First-principles data

Cu3Au(111) on LiTaO3(10−10) (lithium niobate structure) was studied in r²SCAN+rVV10 with HSE06 band edges, where its n-type barrier height equals 1.62 eV.
Within r²SCAN+rVV10, Ag2PS5 (Cm) (remark: metallic, and in good metals electrons carry most of the heat) is found to have a K/G of 1.96, a vl of 3.12 km s⁻¹, a transverse sound velocity of 1.72 km s⁻¹, an average sound velocity of 1.92 km s⁻¹, a ΘD of 204 K and an amorphous limit of the lattice thermal conductivity of 0.47 W/(m K).
Ag2InBS4 (I-4) (+3% biaxial strain in the (001) plane, other dimensions held) was studied in r2SCAN, where its static dielectric constant κ equals 11.2.
Within HSE06, SrLi2SiTe4 (I222) is found to have a calculated energy gap of 1.31 eV.
NaIr3B2 (P6/mmm) was studied in r2SCAN, where its electronic density of states at the Fermi level N(EF) equals 0.36 per eV per atom.
Within r2SCAN, the TiSi2–Si(111) interface, with Mo segregated at the interface is found to have an interface energy E_int of 1.04 J m⁻².
GaAlAsSb (Pmm2) (-1% biaxial strain in the (001) plane) was studied in r2SCAN, where its longest Ga bond length in the first coordination shell equals 2.611 Å and its ε⊥ (normal to the (001) plane) equals 0.885 %.
Within r²SCAN + spin-orbit coupling, PtGeS (Pca2_1) (remark: The undoped crystal's own electrons and holes change the coefficient by 10 μV/K or more up to 10¹⁸ per cm³ at 900 K, and the second set's often at heavier doping and lower temperature too. Those values hang on the gap, and on giving electrons and holes the same relaxation time. r2SCAN usually makes a gap too narrow. HSE06 gives these bands a gap of 1.39 eV) is found to have a ni at 600 K of 2.7e+15 cm⁻³ and a ni at 900 K of 2.1e+17 cm⁻³.